First-principles data

Ba2Pb2SbSe2Br (I4/mmm) by r²SCAN+rVV10 (remark: doubtful: it includes the strain energy of another functional's geometry) → mixing energy relative to Ba4SbSe2Br and Pb4SbSe2Br in the I4/mmm structure 20.13 meV per atom